Compound, Space group, Case, Method, Remark, Result
low-temperature monoclinic BiO4P, -, temperature: 300 K, r2SCAN meta-GGA, -, lattice thermal conductivity within one 100 nm grain (a) 1.6 W/(m K); lattice thermal conductivity within one 100 nm grain (b) 1.2 W/(m K); lattice thermal conductivity within one 100 nm grain (c) 1.5 W/(m K)
tetragonal Ge3Nb5, -, -, r2SCAN meta-GGA, -, interband ε2 (0.5 eV) 74; interband ε2 (0.75 eV) 50; interband ε2 (1 eV) 40; interband ε2 (1.25 eV) 31; interband ε2 (1.5 eV) 29; interband ε2 (2 eV) 24
Heusler Co2GaMn, Fm-3m, "under uniaxial strain of +4.5% in the [111] direction, other dimensions fixed", HSE06 hybrid DFT, doubtful, lowest optical phonon at the zone centre (negative if imaginary) 143.0 cm⁻¹
rhombohedral BaGe2Li2Mg2, R-3m, -, r2SCAN meta-GGA, -, interband ε2 (0.5 eV) 0.43; interband ε2 (0.75 eV) 0.49; interband ε2 (1 eV) 2.3; interband ε2 (1.25 eV) 9.9; interband ε2 (1.5 eV) 14; interband ε2 (2 eV) 16
orthorhombic BiCr2MnO8, Cmmm, -, r2SCAN+U, -, formation energy -1.7 eV/atom
tetragonal Cd3HgTe4, I-42m, temperature: 300 K, r2SCAN+rVV10, -, frequency below which heat is carried (50%) 18 cm-1; frequency below which heat is carried (90%) 73 cm-1
tetragonal CoRhSi, P4/nmm, -, r2SCAN meta-GGA, -, field gradient Vzz (Si) -1.98 ×10²¹ V/m²; field gradient's asymmetry (Si) 0.08
orthorhombic Al4AuCuSr2, Amm2, -, r2SCAN meta-GGA, -, volume 22 Å³/atom